Calculated properties

PBEsol+DMFT predicts that CoNi₄ (I4/mmm, no. 139) has a maximum long-time d-shell magnetic moment in the paramagnetic phase of 1.088 Bohr magnetons, a highest instantaneous on-site magnetic moment of the d electrons of 1.702 Bohr magnetons and a quasiparticle mass enhancement factor m*/m_b of 2.335.
PBEsol+DMFT predicts that CoPtNi2Al2 (P4mm) has a maximum long-time d-shell magnetic moment in the paramagnetic phase of 0.649 Bohr magnetons, a highest instantaneous on-site magnetic moment of the d electrons of 1.506 Bohr magnetons and a quasiparticle mass enhancement factor m*/m_b of 1.702.
PBEsol+DMFT gives Co₆PtPd (P4/mmm, no. 123) a maximum long-time d-shell magnetic moment in the paramagnetic phase of 1.187 Bohr magnetons, a highest instantaneous on-site magnetic moment of the d electrons of 1.748 Bohr magnetons and a quasiparticle mass enhancement factor m*/m_b of 2.773.
PBEsol+DMFT predicts that Ir₂PtCo₃ (P4/mmm, no. 123) has a maximum long-time d-shell magnetic moment in the paramagnetic phase of 0.618 Bohr magnetons, a highest instantaneous on-site magnetic moment of the d electrons of 1.598 Bohr magnetons and a quasiparticle mass enhancement factor m*/m_b of 1.723.
PBEsol+DMFT predicts that ruthenium diboride (Pmmn, no. 59) has a maximum long-time d-shell magnetic moment in the paramagnetic phase of 0.000 Bohr magnetons, a highest instantaneous on-site magnetic moment of the d electrons of 1.505 Bohr magnetons and a quasiparticle mass enhancement factor m*/m_b of 1.072.
PBEsol+DMFT predicts that Y₂RuIn₃ (P6₃/mmc, no. 194) has a maximum long-time d-shell magnetic moment in the paramagnetic phase of 0.087 Bohr magnetons, a highest instantaneous on-site magnetic moment of the d electrons of 1.502 Bohr magnetons and a quasiparticle mass enhancement factor m*/m_b of 1.052.
PBEsol+DMFT predicts that MnCo₄Pt (P2/m, no. 10) has a maximum long-time d-shell magnetic moment in the paramagnetic phase of 3.185 Bohr magnetons and a highest instantaneous on-site magnetic moment of the d electrons of 3.441 Bohr magnetons.
PBEsol+DMFT gives CaCuO₂ (P4/mmm, no. 123) (+3.6% shear strain between [001] and [100]) a maximum long-time d-shell magnetic moment in the paramagnetic phase of 0.217 Bohr magnetons, a highest instantaneous on-site magnetic moment of the d electrons of 0.789 Bohr magnetons and a quasiparticle mass enhancement factor m*/m_b of 1.975.